Task: estimate the r2SCAN meta-GGA result for a (11-20) slab of GaNi3Sc4 [R-3m] (remark: on (11−20), with the saddle 0.43 eV below the gas).
Answer: barrier to splitting gaseous NH3 in r2SCAN 0.00 eV